Simulation summary

formula; functional; resistivity × MFP, worst axis [×10⁻¹⁶ Ω m²]
monoclinic LaCu6; r2SCAN meta-GGA; 26.1